Ra4CaU3O12 (C2/m) by r2SCAN+U => minimum uranium–oxygen bond distance d_min 2.09 Å, minimum calcium–oxygen bond distance d_min 2.33 Å, minimum radium–oxygen bond distance d_min 2.86 Å
Zn5Bi (P6/mmm) by r2SCAN => interband part of Im ε(ω) at a photon energy of 0.5 eV 153, interband part of Im ε(ω) at a photon energy of 0.75 eV 83, interband part of Im ε(ω) at a photon energy of 1 eV 65, interband part of Im ε(ω) at a photon energy of 1.25 eV 41, interband part of Im ε(ω) at a photon energy of 1.5 eV 37, interband part of Im ε(ω) at a photon energy of 2 eV 33
C14H14BrNO5 (P21), C vacancy, site 2a at 0.17 0.65 0.69, in equilibrium with the phases into which the crystal would decompose by r2SCAN+rVV10 with HSE06 band edges => energy of formation for net charge 0 with the electron chemical potential at the VBM 0.79 eV
EuZn2P2 (P-3m1) by r2SCAN => lightness in the CIE L*a*b* color space 67, CIELAB red-green coordinate a* -3, CIELAB yellow-blue coordinate b* -4, C* (CIELAB color) 5
Rb2CaH4 (I4/mmm) by r2SCAN => electron eff. mass (ab plane) 0.55 m_0, effective mass of electrons along the crystallographic c axis 16 m_0
Cm2WN4 (Fddd) by r2SCAN shifted to the HSE06 gap => calculated absorption onset energy minus bandgap 0.42 eV, energy at which direct absorption first reaches 10 per micrometre 3.36 eV, 589 nm absorption coefficient due to k-conserving transitions 0.070 per μm, ideal solar cell efficiency for a 0.5 μm thick absorber with direct absorption only 13.0 %
Pb2MgMoO6 (Fm-3m) by r2SCAN+U => calculated lowest direct bandgap 2.30 eV
HZn2PSe5 (P-1) by r2SCAN (remark: doubtful) => hole effective mass (harmonic mean over directions) 1.528 m_0
BaRuAl4 (Pmma) by r2SCAN => mean net atomic charge of Ba from Bader analysis 1.14 e, mean net atomic charge of Ru from Bader analysis -4.62 e, mean net atomic charge of Al from Bader analysis 0.87 e
BaPt2Al2 (I4/mmm) by r2SCAN => bulk modulus 55 GPa
Ce3Pb3Sn4 (Cmmm) by r2SCAN => atomic volume 28.7 Å^3/atom
C2H6BaN8O4 (C2/c), electrons in the conduction band by r2SCAN + SOC => Seebeck coefficient S at T = 600 K and doping concentration 1e+18 cm⁻³ -759 μV K⁻¹, Seebeck coefficient S at T = 600 K and doping concentration 1e+19 cm⁻³ -560 μV K⁻¹, Seebeck coefficient S at T = 600 K and doping concentration 1e+20 cm⁻³ -361 μV K⁻¹, Seebeck coefficient S at T = 600 K and doping concentration 1e+21 cm⁻³ -158 μV K⁻¹
Li2TcF6 (P-31m) by r2SCAN => E_hull 0.0 meV atom⁻¹, cohesive energy (E_coh) 4.47 eV atom⁻¹, calculated density 4.00 g/cm³
Al4CN2O (I-42m), neutral N antisite on the C site, 40-atom supercell by PBEsol (remark: doubtful) => total spin magnetic moment of the cell 0.194 Bohr magnetons, largest single-site spin moment (m_max) 0.001 Bohr magnetons
Co3NiSi8 (Pm-3m), at 300 K by r2SCAN => median phonon mean free path for heat conduction 34 nm, median velocity of the phonons responsible for heat conduction 4.1 km/s, median τph (heat carriers) 7.6 ps
LaRuAl5 (P4/mmm) by r2SCAN => main component Vzz of the EFG tensor at La -1.84 ×10²¹ V/m², EFG asymmetry (La) 0.00, unsigned quadrupole coupling constant (QCC) of La 9.14 MHz, highest zero-field quadrupole resonance frequency of the La nuclei 1.96 MHz, main component Vzz of the EFG tensor at Ru -2.09 ×10²¹ V/m², EFG asymmetry (Ru) 0.00
LiCaWF8 (I-4) by r2SCAN+U => unsigned quadrupole coupling constant (QCC) of Ca 1.72 MHz, highest zero-field quadrupole resonance frequency of the Ca nuclei 0.368 MHz, main component Vzz of the EFG tensor at W 11.2 ×10²¹ V/m², EFG asymmetry (W) 0.00
Li2CaMnCl6 (R3) by r2SCAN+U => effective mass of electrons 13.00 m_0
Cs2InBiI6 (R3), +0.75% shear strain between [1-100] and [0001] by r2SCAN => calculated band gap 0.56 eV
Sc4ZnIn3 (P4/mmm) by r2SCAN => reflectivity at 450 nm 52 %, reflectivity at 550 nm 51 %, reflectivity at 633 nm 54 %, reflectivity at 650 nm 54 %
TaPd5Pt6 (Immm) by r2SCAN => tantalum 5d occupation number per atom 3.6, occupied Ta 5d band center relative to the Fermi level -3.82 eV, palladium 4d occupation number per atom 9.3, occupied Pd 4d band center relative to the Fermi level -2.82 eV, platinum 5d occupation number per atom 8.9, occupied Pt 5d band center relative to the Fermi level -3.33 eV
ZnGeTeO6 (P312) by HSE06 => calculated lowest direct bandgap 4.07 eV, calculated band gap including spin-orbit coupling 3.93 eV, calculated Eg^dir (with SOC) 4.08 eV
ZrNb6Sn6 (P6/mmm) by r2SCAN => real part of the dielectric function at 633 nm 1.4, absorptive part ε2 of the complex permittivity for 633 nm light 22
Be3ZnS2Se2 (R3m), (0001) biaxial strain, ε∥ = -4.5%, ε⊥ = 0 by PBEsol => frequency of the lowest Γ-point optical mode (negative values denote imaginary frequencies) 53.65 cm⁻¹, one-third of the trace of the high-frequency dielectric tensor 6.237, long-wavelength refractive index n∞ averaged over polarisation directions 2.497, birefringence (ne − no) 0.061